formula & space group & functional & result \\
\hline
Ca3GdSb3 & Cc & r2SCAN+rVV10 & formation enthalpy -1.3 eV per atom \\
Gd$_4$B$_4$O$_{11}$F$_2$ & C2/c & DFT (r2SCAN) & gadolinium phonon band centre 131 cm-1; boron phonon band centre 863 cm-1; oxygen phonon band centre 522 cm-1; fluorine phonon band centre 248 cm-1 \\